MoO6Sn2(001) surface (space group P4_2/mnm), terminated by SnO2 over MoO2, from the bulk band edges | r2SCAN+U | surface ionization energy: 5.08 eV